Formula  Symmetry  Functional  Result
In2Se3  I41/amd  r2SCAN+rVV10  mean Bader atomic volume of indium 18.0 Å^3; mean Bader atomic volume of selenium 33.2 Å^3
La2Pt3Sn  P63/mmc  r2SCAN meta-GGA  mean Bader atomic volume of lanthanum 21.6 Å^3; mean Bader atomic volume of platinum 26.0 Å^3; mean Bader atomic volume of tin 24.7 Å^3
Tl2PbO4  Fd-3m  r2SCAN meta-GGA  mean Bader atomic volume of thallium 16.4 Å^3; mean Bader atomic volume of lead 25.6 Å^3; mean Bader atomic volume of oxygen 14.5 Å^3
RuIrPd2  R3m  r2SCAN meta-GGA  mean Bader atomic volume of ruthenium 13.4 Å^3; mean Bader atomic volume of iridium 14.9 Å^3; mean Bader atomic volume of palladium 14.6 Å^3
K2PbCeBr8  P2/m  r2SCAN+rVV10  mean Bader atomic volume of potassium 22.0 Å^3; mean Bader atomic volume of lead 26.1 Å^3; mean Bader atomic volume of cerium 18.9 Å^3; mean Bader atomic volume of bromine 43.5 Å^3
Hf2TiAuC  P4/mmm  r2SCAN meta-GGA  mean Bader atomic volume of hafnium 13.8 Å^3; mean Bader atomic volume of titanium 10.7 Å^3; mean Bader atomic volume of gold 30.7 Å^3; mean Bader atomic volume of carbon 13.5 Å^3
Rh4IrAl5  P4/mmm  r2SCAN meta-GGA  mean Bader atomic volume of rhodium 21.3 Å^3; mean Bader atomic volume of iridium 23.2 Å^3; mean Bader atomic volume of aluminum 4.8 Å^3
RbTlNiCl6  P312  r2SCAN+U+rVV10  mean Bader atomic volume of rubidium 28.5 Å^3; mean Bader atomic volume of thallium 17.7 Å^3; mean Bader atomic volume of nickel 10.2 Å^3; mean Bader atomic volume of chlorine 31.0 Å^3
Bi2ZnSe4  C2/m  r2SCAN+rVV10  mean Bader atomic volume of bismuth 24.3 Å^3; mean Bader atomic volume of zinc 13.1 Å^3; mean Bader atomic volume of selenium 30.2 Å^3
La4Ni2In5  P2/m  r2SCAN meta-GGA  mean Bader atomic volume of lanthanum 24.0 Å^3; mean Bader atomic volume of nickel 20.0 Å^3; mean Bader atomic volume of indium 31.0 Å^3
K2IrO4  C2/m  r2SCAN meta-GGA  mean Bader atomic volume of potassium 17.7 Å^3; mean Bader atomic volume of iridium 11.4 Å^3; mean Bader atomic volume of oxygen 13.9 Å^3
Ca8BiSb5  I-4  r2SCAN+rVV10  mean Bader atomic volume of calcium 15.4 Å^3; mean Bader atomic volume of bismuth 50.9 Å^3; mean Bader atomic volume of antimony 49.7 Å^3
Y2CrPt4Ge3  P-4m2  r2SCAN meta-GGA  mean Bader atomic volume of yttrium 15.4 Å^3; mean Bader atomic volume of chromium 12.0 Å^3; mean Bader atomic volume of platinum 23.5 Å^3; mean Bader atomic volume of germanium 15.6 Å^3
Rh3Al5  Cmmm  r2SCAN meta-GGA  mean Bader atomic volume of rhodium 25.5 Å^3; mean Bader atomic volume of aluminum 6.9 Å^3
BeGaI3  Ama2  r2SCAN+rVV10  mean Bader atomic volume of beryllium 2.8 Å^3; mean Bader atomic volume of gallium 27.2 Å^3; mean Bader atomic volume of iodine 47.7 Å^3
Ba5Mg4Zn4  I4/m  r2SCAN meta-GGA  mean Bader atomic volume of barium 36.1 Å^3; mean Bader atomic volume of magnesium 16.0 Å^3; mean Bader atomic volume of zinc 44.5 Å^3
K2Sc2Bi2Se  I4/mmm  r2SCAN+rVV10  mean Bader atomic volume of potassium 25.4 Å^3; mean Bader atomic volume of scandium 12.8 Å^3; mean Bader atomic volume of bismuth 61.0 Å^3; mean Bader atomic volume of selenium 30.2 Å^3
SrPtRuO6  P312  r2SCAN meta-GGA  mean Bader atomic volume of strontium 17.7 Å^3; mean Bader atomic volume of platinum 12.3 Å^3; mean Bader atomic volume of ruthenium 9.8 Å^3; mean Bader atomic volume of oxygen 14.2 Å^3
ordered Ba0.75Ca0.25Mg  P4/mmm  r2SCAN meta-GGA  mean Bader atomic volume of barium 36.4 Å^3; mean Bader atomic volume of calcium 19.4 Å^3; mean Bader atomic volume of magnesium 46.2 Å^3
Rb2Ti3O7  P21/m  r2SCAN meta-GGA  mean Bader atomic volume of rubidium 24.1 Å^3; mean Bader atomic volume of titanium 7.1 Å^3; mean Bader atomic volume of oxygen 14.1 Å^3
TlAg2SnCl8  P-1  r2SCAN+rVV10  mean Bader atomic volume of thallium 25.9 Å^3; mean Bader atomic volume of silver 20.2 Å^3; mean Bader atomic volume of tin 12.7 Å^3; mean Bader atomic volume of chlorine 28.8 Å^3
ScPd15Cu4  P4/mmm  r2SCAN meta-GGA  mean Bader atomic volume of scandium 9.6 Å^3; mean Bader atomic volume of palladium 15.6 Å^3; mean Bader atomic volume of copper 11.2 Å^3
Ba2VF8  C2/m  r2SCAN+U  mean Bader atomic volume of barium 24.2 Å^3; mean Bader atomic volume of vanadium 6.3 Å^3; mean Bader atomic volume of fluorine 14.4 Å^3
LaBi3Ti3O12  Pc  r2SCAN meta-GGA  mean Bader atomic volume of lanthanum 16.9 Å^3; mean Bader atomic volume of bismuth 18.1 Å^3; mean Bader atomic volume of titanium 7.0 Å^3; mean Bader atomic volume of oxygen 12.6 Å^3